[r2SCAN with HSE06 band edges] Pd2Si on BAs(001) (remark: this method failed a lab check: a barrier's change between two contacts on one III–V crystal; this method failed a lab check: a barrier's change between two nitrides or other such compounds on Si or Ge): Schottky barrier to the conduction band = 1.54 eV, Schottky barrier to the valence band = 0.221 eV
[r2SCAN+rVV10 with HSE06 band edges] tungsten(110)–lanthanum aluminate (10−10) interface: Schottky barrier to the conduction band = 1.49 eV
[r2SCAN with HSE06 band edges] V2AlC on AlN(000-1) (remark: this method failed its lab check): Schottky barrier to the conduction band = 1.78 eV, Schottky barrier to the valence band = 3.83 eV
[r2SCAN+rVV10 with HSE06 band edges] yttrium oxyfluoride (01-12) [R-3m] covered by molybdenum ditelluride (001) [P21/m] (remark: this method failed a lab check: a barrier's change between two metals on one substrate): Schottky barrier to the conduction band = 3.65 eV, Schottky barrier to the valence band = 3.01 eV
[r2SCAN+rVV10 with HSE06 band edges] scandium(0001)–barium oxide (001) interface: Schottky barrier to the conduction band = -0.26 eV
[r2SCAN+rVV10 with HSE06 band edges] cadmium diphosphide (100) [Pna21] covered by Cu3Au(100) [Pm-3m] (remark: this method failed a lab check: a barrier's change between two metals on one substrate): Schottky barrier to the conduction band = 0.873 eV, Schottky barrier to the valence band = 1.24 eV
[r2SCAN+rVV10 with HSE06 band edges] titanium dioxide (100) [P42/mnm] covered by nickel monoaluminide (110) [Pm-3m] (remark: this method failed a lab check: a barrier's change between two metals on one substrate): Schottky barrier to the conduction band = 0.458 eV, Schottky barrier to the valence band = 2.92 eV
[r2SCAN with HSE06 band edges] InP3 on 4H-SiC(000-1) (remark: this method failed its lab check): Schottky barrier to the conduction band = 1.21 eV, Schottky barrier to the valence band = 1.93 eV
[r2SCAN with HSE06 band edges] c-BN(110) contacted by nickel disilicide (remark: this method failed its lab check): Schottky barrier to the conduction band = 2.62 eV, Schottky barrier to the valence band = 3.16 eV
[r2SCAN+rVV10 with HSE06 band edges] zinc hexafluorostannate (01-12) [R-3] covered by LaMg(111) [Pm-3m] (remark: this method failed a lab check: a barrier's change between two metals on one substrate): Schottky barrier to the conduction band = -0.03 eV, Schottky barrier to the valence band = 6.35 eV
[r2SCAN+rVV10 with HSE06 band edges] Ca(001) on ZrO2(−111) (baddeleyite structure): Schottky barrier to the conduction band = 0.69 eV
[r2SCAN with HSE06 band edges] W on SiGe(001): Schottky barrier to the conduction band = 0.69 eV, Schottky barrier to the valence band = 0.34 eV
[r2SCAN+rVV10 with HSE06 band edges] tungsten(110)–zinc oxide (10−10) interface: Schottky barrier to the conduction band = -0.17 eV [experiment: W on ZnO: Schottky barrier for electrons 0.49 eV ((0001) face, UV ozone cleaned, air exposed; ideality factor 3.2, I-V)]
[r2SCAN+rVV10 with HSE06 band edges] Fm-3m Co2FeAl(110) on Pnma GdScO3(001) (remark: this method failed a lab check: a barrier's change between two metals on one substrate; 4f levels left out): Schottky barrier to the conduction band = 3.12 eV, Schottky barrier to the valence band = 3.16 eV
[r2SCAN+rVV10 with HSE06 band edges] 1L-GaSe/ruthenium(0001) (remark: this method failed a lab check: a barrier's change between two contacts, against spectra): Schottky barrier to the conduction band = 0.904 eV, Schottky barrier to the valence band = 2.084 eV
[r2SCAN+rVV10 with HSE06 band edges] barium disilicate (100) [Pnma] covered by Gd2BiO2(101) [I4/mmm] (remark: this method failed a lab check: a barrier's change between two metals on one substrate; 4f levels left out): Schottky barrier to the conduction band = 1.69 eV, Schottky barrier to the valence band = 4.99 eV
[r2SCAN with HSE06 band edges] gallium nitride (000-1) contacted by HfGa2 (remark: this method failed its lab check): Schottky barrier to the conduction band = 1.21 eV, Schottky barrier to the valence band = 1.94 eV
[r2SCAN+rVV10 with HSE06 band edges] Fm-3m HfN(100) on Fm-3m CaF2(111) (remark: this method failed a lab check: a barrier's change between two metals on one substrate): Schottky barrier to the conduction band = 1.31 eV, Schottky barrier to the valence band = 8.18 eV
[r2SCAN with HSE06 band edges] InGaP2(001) contacted by NbZn3 (remark: this method failed its lab check): Schottky barrier to the conduction band = 0.73 eV, Schottky barrier to the valence band = 1.00 eV
[r2SCAN+rVV10 with HSE06 band edges] Fm-3m Ac(110) on P-4m2 Ga2AsP(100) [zincblende (110)], fit 4 (remark: this method failed a lab check: a barrier's change between two metals on one substrate): Schottky barrier to the conduction band = 0.893 eV, Schottky barrier to the valence band = 0.866 eV
[r2SCAN with HSE06 band edges] cadmium sulfide (10-10) contacted by tantalum diboride (remark: this method failed a lab check: a barrier's change between two contacts on one III–V crystal; this method failed a lab check: a barrier's change between two nitrides or other such compounds on Si or Ge): Schottky barrier to the conduction band = -0.17 eV, Schottky barrier to the valence band = 2.34 eV
[r2SCAN+rVV10 with HSE06 band edges] P63/mmc V2AlC(0001) on Pnma SnSe(100) (remark: this method failed a lab check: a barrier's change between two metals on one substrate): Schottky barrier to the conduction band = 0.79 eV, Schottky barrier to the valence band = 0.19 eV
[r2SCAN+rVV10 with HSE06 band edges] Bi2GeO5(100) [Cmc21] covered by ScRh3(100) [Pm-3m] (remark: this method failed a lab check: a barrier's change between two metals on one substrate): Schottky barrier to the conduction band = 1.06 eV, Schottky barrier to the valence band = 2.47 eV
[r2SCAN with HSE06 band edges] zinc oxide (10-10) contacted by MgIn (remark: this method failed its lab check): Schottky barrier to the conduction band = -0.08 eV, Schottky barrier to the valence band = 2.58 eV
[r2SCAN with HSE06 band edges] ScSi on AlGaN2(0001) (remark: this method failed its lab check): Schottky barrier to the conduction band = 0.57 eV, Schottky barrier to the valence band = 3.61 eV
[r2SCAN+rVV10 with HSE06 band edges] copper(I) bromide (110) [F-43m] covered by tantalum diboride (0001) [P6/mmm] (remark: this method failed a lab check: a barrier's change between two metals on one substrate): Schottky barrier to the conduction band = 1.19 eV, Schottky barrier to the valence band = 1.00 eV
[r2SCAN with HSE06 band edges] Sc3CoC4 on ZnS(110) (remark: this method failed its lab check): Schottky barrier to the conduction band = 0.84 eV, Schottky barrier to the valence band = 2.52 eV
[r2SCAN+rVV10 with HSE06 band edges] barium aluminate (10-10) [P6322] covered by aluminum(111) [Fm-3m], lattice match 2 (remark: this method failed a lab check: a barrier's change between two metals on one substrate): Schottky barrier to the conduction band = 1.32 eV, Schottky barrier to the valence band = 4.31 eV
[r2SCAN+rVV10 with HSE06 band edges] gallium nitride (10-10) [P63mc] covered by Ta2Se3(10-1) [P21/m] (remark: this method failed a lab check: a barrier's change between two metals on one substrate): Schottky barrier to the conduction band = 1.68 eV, Schottky barrier to the valence band = 1.52 eV
[r2SCAN with hybrid band edges] amorphous Ho0.7Si0.3O1.41N0.16 on GaN (remark: a learned potential made the glass; this method failed a lab check: barrier for electrons; 4f levels left out): CBO (Ho0.7Si0.3O1.41N0.16 − GaN) = 1.84 eV
[r2SCAN+rVV10 with HSE06 band edges] Fm-3m TiC(100) on P42/mmc PtS(101) (remark: this method failed a lab check: a barrier's change between two metals on one substrate): Schottky barrier to the conduction band = 0.67 eV, Schottky barrier to the valence band = 0.90 eV
[r2SCAN+rVV10 with HSE06 band edges] InGa3N4(010) [Cm] [wurtzite (11-20)] covered by titanium disilicide (010) [Cmcm] (remark: this method failed a lab check: a barrier's change between two metals on one substrate): Schottky barrier to the conduction band = 0.08 eV, Schottky barrier to the valence band = 2.11 eV